{"formula": "CsCl-type potassium hydride", "sg": "Pm-3m", "xc": "rev-vdW-DF2", "unit cell volume (Z = 1) [Å³]": 37.70, "volume per atom [Å³]": 18.85}
{"formula": "InGa2Se4", "sg": "P-42m", "xc": "PBEsol", "unit cell volume [Å³]": 188.1, "number of formula units Z": 1}